Simulation summary

Calculations on rhombohedral Ga2PSb (R3m) ((0001) biaxial strain, ε = -1.2%) with MACE-MPA-0 (machine-learned potential) yield a volume per atom of 25 Å3/atom.
With r²SCAN, we obtain for monoclinic IrSe2F (C2/m) a principal EFG component Vzz at the Se site of 31.0 ×10²¹ V/m², an EFG asymmetry (Se) of 0.74, a principal EFG component Vzz at the F site of -12.2 ×10²¹ V/m² and an EFG asymmetry (F) of 0.93.